DFT results

| crystal | space group | theory | result |
|---|---|---|---|
| Au1 Mn2 Zr3 | P4/mmm | r²SCAN | electric field gradient V_zz at Mn -0.71 ×10²¹ V/m²; asymmetry parameter of the electric field gradient at Mn 0.00; unsigned quadrupole coupling constant (QCC) of Mn 5.66 MHz; frequency of the uppermost Mn NQR line 1.70 MHz |
| Co1 Fe1 Hf1 Sc1 | P4mm | r²SCAN | electric field gradient V_zz at Sc -0.06 ×10²¹ V/m²; asymmetry parameter of the electric field gradient at Sc 0.00; unsigned quadrupole coupling constant (QCC) of Sc 0.330 MHz; frequency of the uppermost Sc NQR line 0.071 MHz; electric field gradient V_zz at Hf 7.08 ×10²¹ V/m²; asymmetry parameter of the electric field gradient at Hf 0.00 |
| Co1 Ni1 Y1 | P-6m2 | r²SCAN | electric field gradient V_zz at Y -5.03 ×10²¹ V/m²; asymmetry parameter of the electric field gradient at Y 0.30; electric field gradient V_zz at Co 0.72 ×10²¹ V/m²; asymmetry parameter of the electric field gradient at Co 0.12; unsigned quadrupole coupling constant (QCC) of Co 7.30 MHz; frequency of the uppermost Co NQR line 1.56 MHz |
| Br6 Pb1 Rb2 Sr1 | P21/c | r²SCAN+rVV10 | electric field gradient V_zz at Rb -1.70 ×10²¹ V/m²; asymmetry parameter of the electric field gradient at Rb 0.38; unsigned quadrupole coupling constant (QCC) of Rb 5.50 MHz; frequency of the uppermost Rb NQR line 2.81 MHz; electric field gradient V_zz at Sr 0.94 ×10²¹ V/m²; asymmetry parameter of the electric field gradient at Sr 0.15 |
| Al4 Ba1 Ga2 | Cmmm | r²SCAN | electric field gradient V_zz at Ba -0.64 ×10²¹ V/m²; asymmetry parameter of the electric field gradient at Ba 0.80; unsigned quadrupole coupling constant (QCC) of Ba 3.65 MHz; frequency of the uppermost Ba NQR line 2.01 MHz; electric field gradient V_zz at Ga 5.05 ×10²¹ V/m²; asymmetry parameter of the electric field gradient at Ga 0.02 |
| Mn3 S6 Tl1 | P-3m1 | r²SCAN+rVV10 | electric field gradient V_zz at Tl 16.6 ×10²¹ V/m²; asymmetry parameter of the electric field gradient at Tl 0.00 |
| CaIrN | P42/mmc | r²SCAN | electric field gradient V_zz at Ca -0.37 ×10²¹ V/m²; asymmetry parameter of the electric field gradient at Ca 0.00; unsigned quadrupole coupling constant (QCC) of Ca 0.363 MHz; frequency of the uppermost Ca NQR line 0.078 MHz; electric field gradient V_zz at N -4.96 ×10²¹ V/m²; asymmetry parameter of the electric field gradient at N 0.07 |
| Ga1 Rh3 | Pmmn | r²SCAN | electric field gradient V_zz at Ga -1.02 ×10²¹ V/m²; asymmetry parameter of the electric field gradient at Ga 0.63; unsigned quadrupole coupling constant (QCC) of Ga 4.22 MHz; frequency of the uppermost Ga NQR line 2.24 MHz |
| Ca3 Na1 O6 Ru1 | R-3c | r²SCAN | electric field gradient V_zz at Na -1.43 ×10²¹ V/m²; asymmetry parameter of the electric field gradient at Na 0.00; unsigned quadrupole coupling constant (QCC) of Na 3.60 MHz; frequency of the uppermost Na NQR line 1.80 MHz; electric field gradient V_zz at Ca -2.36 ×10²¹ V/m²; asymmetry parameter of the electric field gradient at Ca 0.42 |
| Cu2 O9 Ra4 Sc2 | Fmmm | r²SCAN+U | electric field gradient V_zz at Sc 4.85 ×10²¹ V/m²; asymmetry parameter of the electric field gradient at Sc 0.25; unsigned quadrupole coupling constant (QCC) of Sc 25.8 MHz; frequency of the uppermost Sc NQR line 5.50 MHz |
| FeAlTeO6 | P-31c | r²SCAN+U | electric field gradient V_zz at Te 3.20 ×10²¹ V/m²; asymmetry parameter of the electric field gradient at Te 0.00; electric field gradient V_zz at O 10.7 ×10²¹ V/m²; asymmetry parameter of the electric field gradient at O 0.91; unsigned quadrupole coupling constant (QCC) of O 6.63 MHz; frequency of the uppermost O NQR line 1.78 MHz |
| Cd1 Mg2 S4 Zn1 | I-42m | r²SCAN | electric field gradient V_zz at Mg 0.068 ×10²¹ V/m²; asymmetry parameter of the electric field gradient at Mg 0.00; unsigned quadrupole coupling constant (QCC) of Mg 0.327 MHz; frequency of the uppermost Mg NQR line 0.098 MHz; electric field gradient V_zz at Cd 2.06 ×10²¹ V/m²; asymmetry parameter of the electric field gradient at Cd 0.00 |
| Al4 Cu4 Sr1 | I4/m | r²SCAN | electric field gradient V_zz at Sr 6.32 ×10²¹ V/m²; asymmetry parameter of the electric field gradient at Sr 0.00; unsigned quadrupole coupling constant (QCC) of Sr 46.6 MHz; frequency of the uppermost Sr NQR line 7.77 MHz; electric field gradient V_zz at Cu 4.96 ×10²¹ V/m²; asymmetry parameter of the electric field gradient at Cu 0.07 |
| cobalt(II) sulfide (CoS) | C2/m | r²SCAN+rVV10 | electric field gradient V_zz at Co -2.45 ×10²¹ V/m²; asymmetry parameter of the electric field gradient at Co 0.76; unsigned quadrupole coupling constant (QCC) of Co 24.9 MHz; frequency of the uppermost Co NQR line 5.01 MHz; electric field gradient V_zz at S 0.78 ×10²¹ V/m²; asymmetry parameter of the electric field gradient at S 0.18 |
| Tl2WBr6 | I4/m | r²SCAN+U+rVV10 | electric field gradient V_zz at Tl -1.86 ×10²¹ V/m²; asymmetry parameter of the electric field gradient at Tl 0.01; electric field gradient V_zz at W -22.3 ×10²¹ V/m²; asymmetry parameter of the electric field gradient at W 0.00 |
| RbBr6Cl | P1 | r²SCAN+rVV10 | electric field gradient V_zz at Rb 1.41 ×10²¹ V/m²; asymmetry parameter of the electric field gradient at Rb 0.67; unsigned quadrupole coupling constant (QCC) of Rb 4.54 MHz; frequency of the uppermost Rb NQR line 2.43 MHz; electric field gradient V_zz at Cl -17.6 ×10²¹ V/m²; asymmetry parameter of the electric field gradient at Cl 0.94 |
| Ag1 Se2 V1 | Pbcm | r²SCAN | electric field gradient V_zz at Ag -17.6 ×10²¹ V/m²; asymmetry parameter of the electric field gradient at Ag 0.02; electric field gradient V_zz at V 3.23 ×10²¹ V/m²; asymmetry parameter of the electric field gradient at V 0.97; unsigned quadrupole coupling constant (QCC) of V 4.06 MHz; frequency of the uppermost V NQR line 0.781 MHz |
| As6 Co1 Ir1 | C2/m | r²SCAN | electric field gradient V_zz at Co -2.42 ×10²¹ V/m²; asymmetry parameter of the electric field gradient at Co 0.42; unsigned quadrupole coupling constant (QCC) of Co 24.5 MHz; frequency of the uppermost Co NQR line 5.16 MHz |
| KHo2CuSe4 | Cmcm | r²SCAN+rVV10 | electric field gradient V_zz at K 0.69 ×10²¹ V/m²; asymmetry parameter of the electric field gradient at K 0.10; unsigned quadrupole coupling constant (QCC) of K 1.01 MHz; frequency of the uppermost K NQR line 0.505 MHz; electric field gradient V_zz at Cu 2.64 ×10²¹ V/m²; asymmetry parameter of the electric field gradient at Cu 0.85 |
| Ba2Ag2HfSe5 | C2/m | r²SCAN+rVV10 | electric field gradient V_zz at Hf 8.07 ×10²¹ V/m²; asymmetry parameter of the electric field gradient at Hf 0.98; unsigned quadrupole coupling constant (QCC) of Hf 658 MHz; frequency of the uppermost Hf NQR line 126 MHz |
| C1 Nb1 P1 Ti1 | P63mc | r²SCAN | electric field gradient V_zz at Ti 0.17 ×10²¹ V/m²; asymmetry parameter of the electric field gradient at Ti 0.00; unsigned quadrupole coupling constant (QCC) of Ti 1.01 MHz; frequency of the uppermost Ti NQR line 0.217 MHz; electric field gradient V_zz at Nb -2.11 ×10²¹ V/m²; asymmetry parameter of the electric field gradient at Nb 0.00 |
| Pd3 Y1 Zn2 | P6/mmm | r²SCAN | electric field gradient V_zz at Y 2.14 ×10²¹ V/m²; asymmetry parameter of the electric field gradient at Y 0.00; electric field gradient V_zz at Pd -9.21 ×10²¹ V/m²; asymmetry parameter of the electric field gradient at Pd 0.25; unsigned quadrupole coupling constant (QCC) of Pd 147 MHz; frequency of the uppermost Pd NQR line 43.5 MHz |
| Cu3InSe4 | I-42m | r²SCAN | electric field gradient V_zz at In 0.41 ×10²¹ V/m²; asymmetry parameter of the electric field gradient at In 0.00; unsigned quadrupole coupling constant (QCC) of In 7.65 MHz; frequency of the uppermost In NQR line 1.28 MHz; electric field gradient V_zz at Se 9.55 ×10²¹ V/m²; asymmetry parameter of the electric field gradient at Se 0.27 |
| CsNaThBr6 | P-31c | r²SCAN+rVV10 | electric field gradient V_zz at Cs -1.02 ×10²¹ V/m²; asymmetry parameter of the electric field gradient at Cs 0.00; unsigned quadrupole coupling constant (QCC) of Cs 0.084 MHz; frequency of the uppermost Cs NQR line 0.018 MHz; electric field gradient V_zz at Na -0.017 ×10²¹ V/m²; asymmetry parameter of the electric field gradient at Na 0.00 |